Simulation summary

Task: estimate the r2SCAN result for rhombohedral B6 Co12 Tb1 in R-3m.
Answer: hull distance 20 meV per atom, density of states at the Fermi level 0.58 per eV per atom, unenhanced Sommerfeld coefficient γ 25.8 mJ/(mol K²), ρ 8.34 g/cc and net magnetic moment excluding 4f moments 9.57 μB per formula unit